First-principles data

GeO<sub>4</sub>Sn (space group Cmmm), at T = 600 K by r²SCAN → heat-carrier mean free path (median) 25 nm, κ-weighted median phonon speed 4.2 km s⁻¹, median phonon scattering time for heat-carrying modes 5.4 ps
B<sub>2</sub>CaMnO<sub>6</sub> (space group R-3), at T = 300 K by r2SCAN+U → heat-carrier mean free path (median) 45 nm, κ-weighted median phonon speed 4.3 km s⁻¹, median phonon scattering time for heat-carrying modes 8.2 ps